Compound, Space group, Functional, Result
tantalum hafnium nitride (TaHfN2), #156, DFT-PBEsol, cell volume V (12 atoms) 163.2 Å³; volume per atom 13.60 Å³
Hg2SnSiAs4, #82, Hartree-Fock+SOC, cell volume V 432.1 Å³; number of atoms in the cell 16
Ti-Cd compound TiCd, #129, vdW-DF-C09, cell volume V 72.60 Å³; number of atoms in the cell 4; volume per atom 18.15 Å³
Cs2Se, Fm-3m, DFT-r2SCAN, cell volume V (Z = 4) 603.4 Å³